When orthorhombic LaRhIn2 (Cmcm, No. 63) is calculated with DFT-r2SCAN, the magnetic moment is 0.00 μB per formula unit.
When orthorhombic TmRuZn (Imma, No. 74) is calculated with DFT-r2SCAN (remark: 4f moments left out), the total magnetic moment is 0.49 μB per formula unit.